First-principles data

| Formula | Symmetry | Case | Method | Remark | Result |
|---|---|---|---|---|---|
| β-gallium(III) oxide | C2/m, No. 12 | Sn<sub>Ga</sub>-Li<sub>Ga</sub> complex | r2SCAN | - | transition level above valence band (+2/+1) -0.06 eV; transition level above valence band (+1/0) 0.26 eV; transition level above valence band (0/-1) 0.46 eV |
| rutile stannic oxide | P4<sub>2</sub>/mnm, No. 136 | v<sub>Sn</sub>-Nb<sub>Sn</sub> complex | HSE06 | the host may rearrange around Nb_Sn–v_Sn(0); Nb_Sn–v_Sn can rearrange into a lower defect | transition level above valence band (0/-2) 1.91 eV; transition level below conduction band (0/-2) 0.93 eV |
| GaAl<sub>2</sub>As<sub>3</sub> | Cc, No. 9 | point defect As<sub>Ga</sub> | HSE06 | - | transition level above valence band (+2/+1) 0.65 eV; transition level below conduction band (+2/+1) 1.43 eV; transition level above valence band (+1/0) 1.05 eV; transition level below conduction band (+1/0) 1.02 eV; transition level above valence band (0/-1) 2.02 eV; transition level below conduction band (0/-1) 0.06 eV |
| Pb₂(SO₄)F₂ (lead fluoride sulfate) | C2/c | dysprosium substituting for lead | DD-RSH-CAM | 4f levels left out | transition level above valence band (+1/-1) 4.89 eV; transition level below conduction band (+1/-1) 1.62 eV |
| AlSiP<sub>3</sub> | Pnma, No. 62 | point defect v<sub>Si</sub> | r2SCAN with HSE06 band edges | - | transition level above valence band (+2/+1) 0.62 eV; transition level below conduction band (+2/+1) 0.25 eV |
| CaAl2Te4 | P4/nbm | Al on Ca's site | HSE06 | further charges may be stable | transition level above valence band (+1/-1) 0.84 eV; transition level below conduction band (+1/-1) 1.14 eV |
| CaF2 | Fm-3m | La on Ca's site next to interstitial H | HSE06 | the host may rearrange around La_Ca–H_i(-1); the host may rearrange around La_Ca–H_i(-2) | transition level above valence band (-1/-2) 9.38 eV; transition level below conduction band (-1/-2) 0.07 eV |
| brownmillerite-type Sr<sub>2</sub>In<sub>2</sub>O<sub>5</sub> | - | point defect Cl<sub>O</sub>, site 8c at 0.14 0.08 0.44 | HSE06 | - | transition level above valence band (+1/0) 2.28 eV; transition level below conduction band (+1/0) 0.03 eV; transition level above valence band (0/-1) 2.28 eV; transition level below conduction band (0/-1) 0.03 eV |
| tetragonal zirconium dioxide | - | point defect Ar<sub>i</sub> | HSE06 | further charges may be stable | transition level above valence band (+4/+2) 1.67 eV; transition level below conduction band (+4/+2) 4.05 eV; transition level above valence band (+2/0) 2.21 eV; transition level below conduction band (+2/0) 3.51 eV; transition level above valence band (0/-1) 5.35 eV; transition level below conduction band (0/-1) 0.37 eV |
| Sr<sub>3</sub>AlSb<sub>3</sub> | Cmce, No. 64 | point defect Sb<sub>Al</sub> | HSE06 | - | transition level above valence band (+2/+1) 0.15 eV; transition level below conduction band (+2/+1) 0.87 eV; transition level above valence band (+1/0) 0.42 eV; transition level below conduction band (+1/0) 0.60 eV; transition level above valence band (0/-1) 0.94 eV; transition level below conduction band (0/-1) 0.08 eV |
| MgCuP | Pnma, No. 62 | point defect Cu<sub>i</sub> | HSE06 | - | transition level above valence band (+1/0) 0.49 eV; transition level below conduction band (+1/0) 0.00 eV |
| BiCu<sub>3</sub>S<sub>3</sub> | P2<sub>1</sub>2<sub>1</sub>2<sub>1</sub>, No. 19 | point defect Cr<sub>Cu</sub>, site 4a at 0.06 0.17 0.6 | HSE06 | - | transition level above valence band (+1/0) 0.88 eV; transition level below conduction band (+1/0) 0.83 eV; transition level above valence band (0/-1) 1.50 eV; transition level below conduction band (0/-1) 0.21 eV |
| silicon dioxide | C222<sub>1</sub>, No. 20 | point defect Li<sub>i</sub> | r2SCAN with HSE06 band edges | further charges may be stable | transition level above valence band (+1/0) 5.78 eV; transition level below conduction band (+1/0) 1.71 eV |
| ZnC2O4 | P21/c | interstitial H | DD-RSH-CAM | - | transition level above valence band (+1/-1) 4.94 eV; transition level below conduction band (+1/-1) 2.85 eV |
| hafnium disulphide | Fd-3m, No. 227 | point defect Ta<sub>Hf</sub> | HSE06 | further charges may be stable | transition level above valence band (+1/0) 1.43 eV; transition level below conduction band (+1/0) 0.00 eV |
| amorphous Si3N4 | - | interstitial Fe, mean over sites | HSE06 | this method failed its lab check in oxides; a learned potential made the glass | transition level above valence band (+2/+1) 1.80 eV; transition level below conduction band (+2/+1) 2.41 eV; transition level above valence band (+1/0) 2.71 eV; transition level below conduction band (+1/0) 1.50 eV |
| MgCdO<sub>2</sub> | R3m, No. 160 | point defect Pm<sub>Cd</sub> | r2SCAN with HSE06 band edges | further charges may be stable; 4f levels left out | transition level above valence band (+1/0) 2.12 eV; transition level below conduction band (+1/0) 0.06 eV |
| CaAs<sub>2</sub>O<sub>6</sub> | P-31m, No. 162 | point defect Ca<sub>i</sub> | r2SCAN with HSE06 band edges | further charges may be stable | transition level above valence band (+2/0) 3.87 eV; transition level below conduction band (+2/0) 1.84 eV |
| Mg8B5N10I | Imma | B on N's site, site 16j at 0.14 0.12 0.1 | r2SCAN with HSE06 band edges | further charges may be stable | transition level above valence band (0/-1) 2.92 eV; transition level below conduction band (0/-1) 1.02 eV |
| 2H-MoS2 | P63/mmc | W on Mo's site next to a vacancy of S | HSE06 | - | transition level above valence band (0/-1) 0.82 eV; transition level below conduction band (0/-1) 0.62 eV |
| 1T-zirconium(IV) sulfide | - | point defect Al<sub>Zr</sub> | HSE06 | - | transition level above valence band (+1/-1) 0.38 eV; transition level below conduction band (+1/-1) 1.33 eV |
| SrGeO3 | Pm-3m | O vacancy | r2SCAN with HSE06 band edges | further charges may be stable; The perfect crystal gains by a distortion that a defect or a carrier set off in another calculation, so it is probably unstable at 0 K, and these numbers are for the undistorted form | transition level above valence band (+2/+1) 1.98 eV; transition level below conduction band (+2/+1) 0.02 eV; transition level above valence band (+1/0) 2.00 eV; transition level below conduction band (+1/0) 0.01 eV |
| bixbyite scandia | - | v<sub>Sc</sub>-Al<sub>Sc</sub> complex | PBE0 | the host may rearrange around Al_Sc–v_Sc(+1) | transition level above valence band (+1/0) 1.41 eV |
| CaTi2O5 | Pbam | Ti on Ca's site | r2SCAN with HSE06 band edges | further charges may be stable | transition level above valence band (+3/+2) 1.10 eV; transition level below conduction band (+3/+2) 3.19 eV; transition level above valence band (+2/+1) 3.47 eV |
| HfSiO4 | I41/amd | vacancy of Hf next to interstitial H | r2SCAN | v_Hf–H_i(-5) may not be converged | transition level above valence band (-3/-5) 5.86 eV |
| rutile hafnia | - | point defect O<sub>i</sub> | DD-RSH-CAM | - | transition level above valence band (0/-2) 3.21 eV; transition level below conduction band (0/-2) 3.65 eV |
| Ga<sub>2</sub>GeO<sub>5</sub> | Cmcm, No. 63 | point defect Si<sub>Ga</sub> | r2SCAN with HSE06 band edges | - | transition level above valence band (+1/0) 4.53 eV; transition level below conduction band (+1/0) 0.02 eV |
| Cs3Bi2Br9 | P-3m1 | Se on Br's site, site 3e at 0.5 0 0 | r2SCAN+rVV10 with HSE06 band edges | - | transition level above valence band (+1/0) 0.75 eV; transition level below conduction band (+1/0) 2.39 eV; transition level above valence band (0/-1) 0.95 eV; transition level below conduction band (0/-1) 2.18 eV |
| β-germanium diselenide | P2<sub>1</sub>/c, No. 14 | point defect Br<sub>Se</sub>, site 4e at 0.23 0.12 0.9 | r2SCAN+rVV10 with HSE06 band edges | - | transition level above valence band (+1/0) 1.29 eV; transition level below conduction band (+1/0) 1.15 eV; transition level above valence band (0/-1) 1.38 eV; transition level below conduction band (0/-1) 1.06 eV |
| YScO3 | Pnma | interstitial H | HSE06 | further charges may be stable | transition level above valence band (+1/-1) 4.10 eV; transition level below conduction band (+1/-1) 2.23 eV |
| double perovskite Ba<sub>2</sub>InSbO<sub>6</sub> | - | point defect H<sub>i</sub> | r2SCAN with HSE06 band edges | - | transition level above valence band (+1/0) 2.61 eV; transition level below conduction band (+1/0) 0.01 eV |
| stannite Cu2CdSiTe4 | I-42m | Si on Cu's site | HSE06 | - | transition level above valence band (+3/+1) 0.05 eV; transition level below conduction band (+3/+1) 1.24 eV; transition level above valence band (+1/0) 1.07 eV; transition level below conduction band (+1/0) 0.22 eV |